Computed values

When CrFeNiO4 (spinel, Fd-3m) is measured, the saturation moment per atom is 0.057 μB (4 K). r²SCAN gives CrFeNiO₄ (Imma, no. 74) a largest local moment of 3.57 μB, a magnetization of 0.00 T and a FM stabilisation energy against the most favourable competing order of -206 meV per magnetic atom.
HSE gives LaSbTe (Pnma) a computed electronic band gap of 0.00 eV.
GGA-PBE predicts that B4 MgSe ((0001) biaxial strain, ε = -1%) has a CBM effective mass of 0.20 mₑ.
r²SCAN gives SrPdHg2 (Cmcm) a ΔEf of -0.57 eV per atom.
PET-OMat-S (machine-learned potential) gives CsCl-type AuMg a VRH shear modulus G of 32.49 GPa, an isotropic Young's modulus in the Voigt–Reuss–Hill (VRH) scheme of 85.94 GPa, a C11 of 104.8 GPa, a C12 of 68.62 GPa, a C44 of 48.05 GPa and a Poisson's ratio (Voigt–Reuss–Hill average) of 0.323.
r²SCAN predicts that IOY (P4/nmm, no. 129) has a ΔEf of -3.01 eV per atom.
GGA-PBEsol predicts that NRuW (P4/nmm, no. 129) has a minimum optical phonon frequency ω_min at the Γ point (imaginary modes negative) of 83.10 cm^-1.
GGA-PBEsol predicts that CaZn2P2 (P-3m1) (at 10 GPa) has a volumetric strain of -10.12 %.
r²SCAN gives I₆K₂SnSr (P2/m, no. 10) a ΔEf of -1.35 eV per atom.
r²SCAN predicts that NaCaAs (P-62m) has a r2SCAN high-frequency relative permittivity of 7.58.
r²SCAN predicts that Fe2Co4GaSi (P4/mmm) has a ΔEf of -0.35 eV per atom.
GGA-PBEsol predicts that C₃Mg₃O₄Ti₄ (R-3m, no. 166) has a magnetization M of 0.00 Bohr magnetons per atom.
BLYP+D3(BJ) predicts that a thallium-on-cadmium substitution (Tl_Cd) in a sheet of CdI₂ (site fraction 1/12) has an ionization energy of 5.54 eV.
Measurements on Cl2Fe (lawrencite, R-3m) find a density of 3.16 g/cm³ (specific gravity). r2SCAN+U predicts that Cl₂Fe (Cmc2₁, no. 36) has a density ρ of 3.06 g/cm^3 and a ΔE vs. competing phases of -245 meV per atom.
GGA-PBE predicts that Sr2PbO4 (Pbam) has a density ρ of 6.55 g/cm^3, a ΔE vs. competing phases of -49 meV per atom and an E_coh of 4.71 eV per atom.
HSE predicts that HSY (P-6m2, no. 187) has a volume per atom of 15.0 Å³/atom.